Computed values

r2SCAN run on K4Nb2O23Si8 (space group P-1) finished: E_f = -2.91 eV per atom
r2SCAN run on CuMoNi6 (space group P4/mmm) (remark: metallic, and in good metals electrons carry most of the heat) finished: B/G = 2.35, longitudinal speed of sound = 6.13 km s⁻¹, shear wave velocity = 3.19 km s⁻¹, mean acoustic wave velocity = 3.57 km s⁻¹, T_D = 476 K, minimal lattice thermal conductivity (k_min) = 1.4 W m-1 K-1
r²SCAN+rVV10 shifted to the HSE06 gap run on CsO4RbRe (space group I-4) finished: n_o(589 nm) = 1.76, refractive index n_c at 589 nm = 1.62
PET-MAD-S 1.6 (machine-learned potential) run on AlO3Si (space group P-31m) finished: volume = 10.7 Å^3/atom
r²SCAN+rVV10 and r²SCAN run on KSmGeSe4 (space group P21) finished: maximum longitudinal piezoelectric coefficient e_33* = 0.29 C m⁻², longitudinal piezoelectric d constant maximised over direction = 4.9 pC/N, largest shear piezoelectric modulus d = 8.1 pC/N, absolute hydrostatic piezoelectric constant d_h = 2.3 pC/N, longitudinal g_max = 48.2 mV m/N, square of the maximum thickness-mode electromechanical coupling factor = 1.3 %
r2SCAN run on F6K2O4SSb2 (space group P21/c) finished: electron DOS mass m_de = 5.1 m₀, effective conduction band density of states (300 K) = 2.9e+20 cm^-3, splitting between the lowest and second-lowest conduction bands = 0.00 eV, effective mass of a hole (m*_h) = 4.5 m₀, m*_DOS,h = 6.4 m₀, N_V (300 K) = 4e+20 cm^-3
PBEsol run on YRhPtPd (space group Pmmm) finished: incompressibility = 174 GPa
HSE06 run on Cl2CsISn (space group P21/m) finished: calculated direct gap E_g^dir = 2.97 eV, calculated fundamental gap including spin–orbit effects = 2.84 eV, calculated direct band gap with SOC = 2.84 eV
r2SCAN run on Al3Co (space group P63/mmc), (0001) face, 3.7 Å film finished: density of states N(E) averaged over approximately E_F ± 0.2 eV = 0.685 states/eV per atom, spin polarisation in the vicinity of the Fermi level = 72.67 %, largest local spin magnetic moment μ_spin = 0.603 μB
r²SCAN+rVV10 run on InO8Te2V (space group P21/c) finished: electron effective mass along the a axis = 1.4 m₀, effective mass of electrons along the crystallographic b axis = 5.4 m₀, electron effective mass perpendicular to the ab plane = 33 m₀
PBEsol run on BaRh2GaAs (space group I4mm), Sn substituting for Ga, 1 in 5 finished: density of states N(E) averaged over approximately E_F ± 0.4 eV = 0.413 states/eV per atom
r²SCAN+U run on SrMgFe(PO4)2 (space group P-1) finished: E_hull = 8 meV/atom, mass per unit volume = 3.84 g/cm3
HSE06 + SOC run on BiIn3S4 (space group Cc) finished: Seebeck coefficient along the maximum-conductivity direction at zero doping and T = 600 K = -755 μV K⁻¹, Seebeck coefficient along the maximum-conductivity direction at zero doping and T = 900 K = -550 μV K⁻¹, Seebeck coefficient α without doping (second most conductive axis, T = 600 K) = -629 μV K⁻¹, Seebeck coefficient α without doping (second most conductive axis, T = 900 K) = -477 μV K⁻¹, S (undoped, third-best conducting axis, 600 K) = -734 μV K⁻¹, S (undoped, third-best conducting axis, 900 K) = -540 μV K⁻¹
r²SCAN+rVV10 run on CuPt-ordered InGaAs2 (space group R3m), at 600 K finished: lattice heat conductivity = 8.4 W m-1 K-1, κ_lat without phonon-isotope scattering = 8.4 W m-1 K-1, lattice thermal conductivity at a crystallite size of 100 nm = 4.8 W m-1 K-1, thermal diffusivity due to phonons = 5.2 mm²/s, isochoric heat capacity Cv = 1.61 MJ/(m³ K), heat-capacity-weighted anharmonic linewidth-to-frequency ratio in percent = 1.9
r²SCAN+rVV10 with HSE06 band edges run on Mg2BrCl3 (space group R-3m), O on Br's site finished: donor level (+1/0) above E_v = 0.83 eV, donor level (+1/0) below E_c = 5.69 eV, acceptor level (0/-1) above E_v = 1.97 eV, acceptor level (0/-1) below E_c = 4.55 eV
r²SCAN with HSE06 band edges run on BaAl(BO3)F2 (space group P-62c), F vacancy, in the growth that favours it most (remark: further charges may be stable) finished: defect formation enthalpy with the Fermi energy at midgap = -0.06 eV
r2SCAN run on Fe3MnZr2 (space group R-3m) finished: G-modulus = 82 GPa, elastic modulus = 205 GPa
r2SCAN run on BaO6RuSr2 (space group P21/c) finished: volume = 15.5 Å^3/atom
r2SCAN run on PrRu4P12 (space group Im-3) finished: 400–700 nm absorption cross section per volume of a sphere in water in the small-particle limit = 5.2 μm²/μm³, 700–1350 nm absorption cross section per volume of a sphere in water in the small-particle limit = 1.6 μm²/μm³
r²SCANh run on Mg15PdS16 (space group Im-3m) finished: E_f = -1.60 eV per atom
PBEsol+SOC run on Nb2Tl (space group I4/mmm) finished: softest optical mode frequency at q = 0 (negative if unstable) = 132.3 cm^-1
r2SCAN run on AuCTa2 (space group P63/mmc) (remark: metallic, and in good metals electrons carry most of the heat) finished: B/G = 2.57, longitudinal speed of sound = 4.68 km s⁻¹, shear wave velocity = 2.37 km s⁻¹, mean acoustic wave velocity = 2.66 km s⁻¹, T_D = 323 K, minimal lattice thermal conductivity (k_min) = 0.87 W m-1 K-1
TPSS run on CNNbSc (space group P-6m2), 2 + 2 superlattice finished: density of states N(E) averaged over approximately E_F ± 0.4 eV = 0.359 states/eV per atom
r²SCAN+rVV10 with HSE06 band edges run on Al2BiSb (space group I-42d), antisite Sb on the Bi sublattice, in the growth that favours it most (remark: Its formation energy is below zero at every Fermi level, so either the crystal takes up this defect in bulk, or a competing phase that would limit it isn't listed) finished: defect formation energy of the 0 charge state for E_F at the valence band edge = -0.21 eV